First-principles data

YPt₄GaAl₂ (R-3m) / r2SCAN / unscreened free-electron (Drude) plasma energy: 5.09 eV / minimum unscreened ħω_p over polarizations: 3.46 eV / lowest plasmon excitation energy: 17.29 eV / plasmonic quality factor −ε1/ε2 at 633 nm: 0.45 / percentage of solar radiation absorbed by an opaque slab: 36 % / visible light transmittance of a 10 nm film: 24 %
Ta3Mo3C4 (P4mm), neutral Ta vacancy (site 2 of 3), 40-atom cell, from the pure elements / SOGGA (remark: doubtful: it includes the strain energy of another functional's geometry) / energy of formation: 4.7 eV